When Y4N3 (C2/m) is calculated with r²SCAN, the magnetic moment is 0.00 μB per atom.
When La2FeRh3As4 (P-4m2) is calculated with r²SCAN, the magnetic moment is 0.00 μB per atom.
We ran r²SCAN on the (11-20) surface of CoAu2AgIn (P3m1) (6.5 Å film) and found that its magnetic moment is 0.41 μB per atom.
When Sr2ZrO4 (Pbca) is calculated with r²SCAN, the magnetic moment is 0.00 μB per atom.
We ran r2SCAN+U on Cu2Mn3V(PO4)6 (P1) and found that its magnetic moment is 0.17 μB per atom.
When Mg30CdZnO32 (P4/mmm) is calculated with r²SCAN, the magnetic moment is 0.00 μB per atom.
When Zn2TeS (Cm) is calculated with r²SCAN, the magnetic moment is 0.00 μB per atom.
We ran r²SCAN on K8Os3Nb5O24 (I4/mmm) and found that its magnetic moment is 0.07 μB per atom.
We ran r²SCAN on Rb3KRh2O6 (C2/m) and found that its magnetic moment is 0.00 μB per atom.
We ran r²SCAN on AgNi2VS4 (P-42m) (-1% biaxial strain in the (001) plane) and found that its magnetic moment is 0.25 μB per atom.
We ran r²SCAN on Ba4La4Cu4O9(BO3)3 (Pmm2) and found that its magnetic moment is 0.00 μB per atom.
When TiW4Mn5 (Cmmm) is calculated with r²SCAN, the magnetic moment is 0.00 μB per atom.